Calculated properties

Compound  Space group  Case  Theory  Remark  ZPL (e⁻ capture at q = +1) [eV]  d_FC (electron capture, initial charge state +1) [eV]  Mean phonon energy ħω for electron capture at q = +1 [meV]  Lower bound on the HR factor for electron capture at charge +1  Classical energy barrier to non-radiative electron capture by the defect in charge state +1 [eV]
MgZnSe2  Pmn21, #31  missing Se atom, site at 0 0.43 0.13, multiplicity 2, Wyckoff letter a  r2SCAN+rVV10 with HSE06 band edges  further charges may be stable  1.78  1.29  12  104.9  0.05